Calculated properties

Formula	Symmetry	Case	Method	Result
WPr$_3$O$_6$Cl$_3$	No. 176	-	r2SCAN	mean Bader charge (Pr) 2.27 e; mean Bader charge (W) 3.07 e; mean Bader charge (O) -1.27 e; mean Bader charge (Cl) -0.76 e
HgLiKSe$_2$	No. 12	-	r2SCAN+rVV10	energy above hull 29 meV/atom; cohesive energy 2.71 eV/atom; density 4.93 g/cm³; formation energy with spin-orbit coupling -0.977 eV/atom
Cu$_2$SrO$_2$	No. 141	substitutional Co impurity at the Cu site	r2SCAN with HSE06 band edges	unpaired electrons (charge +1) 3; unpaired electrons (charge 0) 2; unpaired electrons (charge -1) 1
Ir$_3$RuLa$_2$P$_4$	No. 115	-	r2SCAN	volume 17.0 Å³/atom
K2LiCrCl6	P-3m1	-	r2SCAN+U+rVV10	mean electron effective mass 3.60 m_e
Ca12Co7ScO24	C2	-	r2SCAN+U	nearest neighbours (Co–O) 1.89 Å; nearest neighbours (Sc–O) 2.10 Å; nearest neighbours (Ca–O) 2.28 Å
MgPb$_4$SeS$_4$	No. 87	gap: HSE06, wavelength: 589, thickness: 500	r2SCAN+rVV10	computed Kane energy of the transition across the least direct gap 0.90 eV
NbCaGe$_3$	No. 194	-	r2SCAN	field gradient Vzz (Ca) 0.48 ×10²¹ V/m²; field gradient's asymmetry (Ca) 0.00; quadrupole coupling size (Ca) 0.475 MHz; highest NQR line (Ca) 0.102 MHz; field gradient Vzz (Nb) -7.37 ×10²¹ V/m²; field gradient's asymmetry (Nb) 0.00